First-principles data

We ran PET-OMAD-S+D3(BJ) (machine-learned potential) on Cd2HgZn2S5 (R3m) and found that its Voigt–Reuss–Hill shear modulus is 20.32 GPa, its VRH Young's modulus is 55.52 GPa, its second-order elastic constant C11 is 92.93 GPa, its second-order elastic constant C12 is 55.50 GPa, its second-order elastic constant C13 is 50.55 GPa and its second-order elastic constant C33 is 126.8 GPa.
We ran PBEsol on KLaSn₂O₆ (C2/m) and found that its average electron effective mass is 0.46 mₑ.
When a film of P4̄m2 AlGaAs₂(112) [zincblende (110)] on F4̄3m SiGe(110), lattice match 2 is calculated with r2SCAN+rVV10 (remark: not checked against measurements), the barrier height for holes going from AlGaAs₂ to SiGe is -0.60 eV and the barrier height for electrons going from SiGe to AlGaAs₂ is 0.09 eV.
We ran r2SCAN on Sc₄Bi₂N (I4/mmm) and found that its imaginary dielectric function ε_2 (interband only) at 0.5 eV is 47, its imaginary dielectric function ε_2 (interband only) at 0.75 eV is 33, its imaginary dielectric function ε_2 (interband only) at 1 eV is 25, its imaginary dielectric function ε_2 (interband only) at 1.25 eV is 13, its imaginary dielectric function ε_2 (interband only) at 1.5 eV is 7.5 and its imaginary dielectric function ε_2 (interband only) at 2 eV is 7.3.
When La₂Co₂In (Cmmm) is calculated with r2SCAN, the number of electrons in occupied 5d states per La atom is 2.3, the centre of gravity of the occupied La 5d states with respect to the Fermi energy is -1.93 eV, the number of electrons in occupied 4f states per La atom is 0.2, the centre of gravity of the occupied La 4f states with respect to the Fermi energy is -1.29 eV, the number of electrons in occupied 3d states per Co atom is 7.8 and the centre of gravity of the occupied Co 3d states with respect to the Fermi energy is -2.16 eV.
When HoPO4 (I41/amd) is calculated with PBE0, the second-order elastic constant C33 is 391 GPa, the second-order elastic constant C44 is 79.2 GPa and the second-order elastic constant C66 is 20.1 GPa.
When Mg₂O(SO₄) (C2/m) is calculated with r2SCAN, the closest S–O contact distance is 1.45 angstrom and the closest Mg–O contact distance is 1.91 angstrom.
We ran r2SCAN+U on CoMnCrO₄ (P4₁22) (temp. 300 K) and found that its lattice thermal conductivity along the a axis within a single 100 nm grain is 8.5 W/m·K, its b-axis κ_ph within one 100 nm crystallite is 8.5 W/m·K and its c-axis κ_ph within one 100 nm crystallite is 7.5 W/m·K.
We ran r2SCAN+rVV10 on RbLa₂CuSe₄ (Cmcm) and found that its m*_h,a is 0.78 mₑ, its effective mass of holes in the c direction is 2.9 mₑ and its b-axis hole mass m_h,b is 10 mₑ.
When Sc2VZnN (P4/mmm) is calculated with PBEsol, the N(E) within ~0.2 eV of E_F is 0.547 states/eV per atom, the DOS spin polarization near E_F is -11.27 %, the Voigt–Reuss–Hill shear modulus is 91.20 GPa, the VRH Young's modulus is 222.5 GPa, the second-order elastic constant C11 is 258.2 GPa and the second-order elastic constant C12 is 22.89 GPa.
We ran r2SCAN+SOC on Ca2AgSi3 (Fmmm) (remark: The undoped crystal's own electrons and holes change the coefficient by 10 μV/K or more up to 10²¹ per cm³ at 300 K, up to 10²¹ at 600 K and up to 10²¹ at 900 K, and the second set's often at heavier doping and lower temperature too. Those values, of which some even have their sign reversed, hang on the overlap, and on giving electrons and holes the same relaxation time. r2SCAN can close a real gap. HSE06 gives these bands no gap) and found that its Seebeck coefficient at zero doping and T = 300 K is -4 uV/K, its Seebeck coefficient at zero doping and T = 600 K is -10 uV/K and its Seebeck coefficient at zero doping and T = 900 K is -16 uV/K.
We ran LDA on Ga₄PAsSb₂ (Amm2) and found that its Debye temperature from elastic wave velocities is 301.9 K.
We ran r2SCAN+rVV10 on Rb₂PmBiS₄ (P2/m) and found that its conduction-band density-of-states effective mass is 0.63 mₑ, its effective DOS N_c (T = 300 K) is 1.3e+19 cm^-3, its energy separation between the two lowest conduction bands is 0.37 eV, its effective mass of a hole (m*_h) is 0.79 mₑ, its m_dh* is 1.2 mₑ and its effective density of states for holes at T = 300 K is 3.5e+19 cm^-3.
When Y2GeS (I-42d) (on the lattice of In2GeS) is calculated with HSE06, the theoretical smallest valence-to-conduction band gap at the same k-point is 0.696 eV.
When Y₄AsTe₃ (I4/mmm) is calculated with r2SCAN+rVV10, the product of resistivity and electron mean free path along the least favourable axis is 47.6 ×10⁻¹⁶ Ω m².
When C2/c SrSiO3(10-1) on P21/c TaON(111) is calculated with r2SCAN+rVV10 with HSE06 band edges, the barrier height for holes going from SrSiO₃ to TaON is -1.70 eV and the barrier height for electrons going from TaON to SrSiO₃ is 1.68 eV.